## monoclinic AsSeI in P21/c, #14
r2SCAN with spin–orbit coupling results
intrinsic S at T = 900 K (DOS scattering model): -590 μV/K